With SevenNet-l3i5 (machine-learned potential), we obtain for magnesium titanium chloride (MgTiCl6) in R-3 a unit cell volume (hexagonal axes, 24 atoms) of 565.4 Å³ and a volume per atom of 23.56 Å³.
Calculations on KBeBO3 in C2/m with r2SCAN+rVV10 yield a volume of the unit cell (24 atoms) of 282.5 Å³.
With AM05, we obtain for intermetallic ScZr3Sn2 in P-4m2 a volume of the unit cell (Z = 1) of 133.8 Å³.
With WC, we obtain for ordered Hf0.5Zr0.5Mo2 in F-43m a unit cell volume of 425.9 Å³, a number of atoms in the cell of 24 and a volume per atom of 17.75 Å³.
With r2SCAN+rVV10, we obtain for Sb20S3F54 in P1 a unit cell volume (77 atoms) of 1253 Å³ and a volume per atom of 16.27 Å³.
With DFT-PBEsol, we obtain for lanthanum niobium selenide (LaNbSe4) in C2/c a unit cell volume (24 atoms) of 616.8 Å³.
Calculations on Fr2U3Se8 in C2/m with r2SCAN+rVV10 yield a cell volume V of 1009 Å³, a number of atoms in the cell of 26 and a volume per atom of 38.80 Å³.
With DFT-r2SCAN, we obtain for zinc nitride (Zn3N2) in R-3c a cell volume (hexagonal axes) of 339.2 Å³ and a number of formula units Z of 6.